{"formula": "Nb₃Fe₅Co₃Al", "sg": "P3m1", "xc": "DFT (r2SCAN)", "volume [Å³ per atom]": 13.1}
{"formula": "RuAgZn", "sg": "P4/nmm", "xc": "DFT (r2SCAN)", "absorption of a small sphere in water (400 to 700 nm) [μm²/μm³]": 11, "absorption of a small sphere in water (700 to 1350 nm) [μm²/μm³]": 3.1}
{"formula": "AgAuGa₂Te₄", "sg": "I4̄", "xc": "r2SCAN+rVV10", "elastic constant (C11) [GPa]": 70.7, "elastic constant (C12) [GPa]": 45.3, "elastic constant (C13) [GPa]": 45.4, "elastic constant (C33) [GPa]": 66.4, "elastic constant (C44) [GPa]": 25.5, "elastic constant (C66) [GPa]": 27.9}
{"formula": "BaEuAu₂As₂", "sg": "P3̄m1", "xc": "hybrid DFT (HSE06)", "calculated band gap [eV]": 0.00}
{"formula": "CsCrSn₂Br₈", "sg": "P1̄", "xc": "r2SCAN+U+rVV10 shifted to the HSE06 gap", "refractive index at long wavelengths": 2.10, "electronic permittivity": 4.40, "refractive index at 589 nm": 2.21, "birefringence at long wavelengths": 0.088, "birefringence at 589 nm": 0.103, "onset of direct absorption at 1 per μm [eV]": 2.56}
{"formula": "La4RhSe3", "sg": "Cmmm", "xc": "r2SCAN+rVV10", "resistivity times mean free path along worst axis [×10⁻¹⁶ Ω m²]": 42.5}
{"formula": "Cs3Ce3ThSe8", "sg": "R-3m", "xc": "r2SCAN+rVV10", "electron density of states mass [m_e]": 3.4, "effective density of conduction states at 300 K [per cm³]": 1.5e+20, "distance to the next conduction band of its spin [eV]": 0.00, "distance to the conduction bottom of the other spin [eV]": 0.03, "hole density of states mass [m_e]": 19, "effective density of valence states at 300 K [per cm³]": 2.1e+21}
{"formula": "Na2CuRhO4", "sg": "P2/m", "xc": "DFT (r2SCAN)", "elastic constant (C44) [GPa]": 87.3, "elastic constant (C55) [GPa]": 69.2, "elastic constant (C66) [GPa]": 58.5, "elastic constant (C15) [GPa]": -4.5, "elastic constant (C25) [GPa]": 1.2, "elastic constant (C35) [GPa]": -18.4}
{"formula": "Ba₂TiSnO₆", "sg": "Fm3̄m", "case": "n-type conduction", "xc": "HSE06 + SOC", "Seebeck coefficient at 600 K (doping 1e+18 per cm³) [μV/K]": -678, "Seebeck coefficient at 600 K (doping 1e+19 per cm³) [μV/K]": -481, "Seebeck coefficient at 600 K (doping 1e+20 per cm³) [μV/K]": -302}
{"formula": "GdInO3", "sg": "P63cm", "xc": "r2SCAN shifted to the HSE06 gap", "refractive index at 589 nm (across c)": 2.02, "refractive index at 589 nm (along c)": 2.03}
{"formula": "La₄OsRhCl₂", "sg": "P2/m", "xc": "r2SCAN+rVV10", "colour CIELAB (L*)": 66, "colour CIELAB (a*)": 0.00, "colour CIELAB (b*)": -3, "colour CIELAB (C*)": 3}
{"formula": "Ru₄RhPt", "sg": "C2/m", "xc": "DFT (r2SCAN)", "mean Bader basin volume (Ru) [Å³]": 13.4, "mean Bader basin volume (Rh) [Å³]": 13.8, "mean Bader basin volume (Pt) [Å³]": 15.8}
{"formula": "Mg₃Ni₇B₂", "sg": "R3̄m", "xc": "DFT (r2SCAN)", "interband ε2 (3 eV)": 9.7, "interband ε2 (5 eV)": 6.1}
{"formula": "LaZnGeO", "sg": "P4/nmm", "xc": "DFT (r2SCAN)", "wavelength (dip in reflectance) [nm]": 720, "reflectance (dip in reflectance) [%]": 14}
{"formula": "HfZrTi₂O₈", "sg": "P422", "xc": "DFT (r2SCAN)", "volume [Å³ per atom]": 10.4}
{"formula": "Na₃PtSb₂", "sg": "Immm", "xc": "r2SCAN+rVV10", "states at the Fermi level per eV per atom of its element (Pt 5d)": 0.29, "states at the Fermi level per eV per atom of its element (Sb 5s)": 0.012, "states at the Fermi level per eV per atom of its element (Sb 5p)": 0.59}
{"formula": "Mn₄SnS₈", "sg": "R3̄m", "xc": "r2SCAN + SOC", "spin magnetisation [T]": 0.61}
{"formula": "wurtzite beryllium selenide", "xc": "DFT (r2SCAN)", "highest phonon frequency [cm-1]": 592, "highest longitudinal phonon frequency at gamma [cm-1]": 573, "mean phonon frequency [cm-1]": 325, "Debye temperature of the mean phonon frequency [K]": 623, "widest phonon gap [cm-1]": 219, "zero point energy [meV/atom]": 60.4}
{"formula": "CaPt₄Bi", "sg": "F4̄3m", "xc": "DFT (r2SCAN)", "states at the Fermi level per eV per atom of its element (Ca 3d)": 0.27, "states at the Fermi level per eV per atom of its element (Pt 5d)": 0.57, "states at the Fermi level per eV per atom of its element (Bi 6s)": 0.010, "states at the Fermi level per eV per atom of its element (Bi 6p)": 1.38}
{"formula": "PrPd2Ga3", "sg": "P6/mmm", "xc": "DFT (PBEsol)", "bulk modulus [GPa]": 121}
{"formula": "akimotoite (magnesium metasilicate)", "xc": "DFT (r2SCAN)", "electron Frohlich coupling": 1.68, "electron polaron binding [meV]": 175, "electron polaron mass [m_e]": 0.56, "mean longitudinal polar phonon [meV]": 102}
{"formula": "YCu₂", "sg": "Imma", "xc": "DFT (r2SCAN)", "states at the Fermi level per eV per atom of its element (Y 4d)": 1.04, "states at the Fermi level per eV per atom of its element (Cu 3d)": 0.074}
{"formula": "clinopyroxene MgGeO3", "sg": "C2/c", "case": "at 600 K", "xc": "DFT (r2SCAN)", "lattice thermal conductivity (a) [W/(m K)]": 5.3, "lattice thermal conductivity (b) [W/(m K)]": 4.8, "lattice thermal conductivity (c) [W/(m K)]": 7.9}
{"formula": "SrCu₆Si₂", "sg": "P4/mmm", "xc": "DFT (r2SCAN)", "permittivity at 633 nm (ε1)": -8.0, "permittivity at 633 nm (ε2)": 14}
{"formula": "Mg₂CdZnTe₄ (112̄0)", "sg": "R3m", "case": "4.5 Å thick film", "xc": "DFT (PBEsol)", "surface electron affinity [eV]": 3.20}
{"formula": "HHgCl₃", "sg": "P1̄", "xc": "r2SCAN+D4", "remark": "without LO-TO splitting", "highest zone-center phonon [cm⁻¹]": 2710}
{"formula": "CsRb₂SrBr₅", "sg": "Immm", "xc": "r2SCAN+rVV10", "electron effective mass [electron masses]": 0.42}
{"formula": "K₂Au₂SnS₄", "sg": "P1̄", "xc": "r2SCAN+rVV10", "elastic constant (C24) [GPa]": 1.3, "elastic constant (C25) [GPa]": -0.2, "elastic constant (C26) [GPa]": -0.5, "elastic constant (C34) [GPa]": -8.3, "elastic constant (C35) [GPa]": 0.7, "elastic constant (C36) [GPa]": 2.1}
{"formula": "TaNbB", "sg": "Cmcm", "case": "(131) surface", "xc": "r2SCAN+rVV10", "surface energy [J/m²]": 3.34}
{"formula": "FeGeTe", "sg": "C2/m", "xc": "DFT (r2SCAN)", "largest atomic moment [μB]": 3.26, "magnetisation [T]": 0.00, "size of the spin polarisation at Fermi level [%]": 0.00, "lead of parallel spins over the best other order [meV per magnetic atom]": -213}
{"formula": "TiSn₄O₁₀", "sg": "P1̄", "xc": "hybrid DFT (HSE06)", "calculated band gap [eV]": 3.70}
{"formula": "h-BN-type magnesia", "xc": "hybrid DFT (HSE06)", "remark": "or more", "least vertical distance from the electrons' band to the next, near its edge, in HSE06 [eV]": 3, "least vertical distance from the electrons' band to the next, near its edge, in HSE06, up to 5 eV [eV]": 5.00}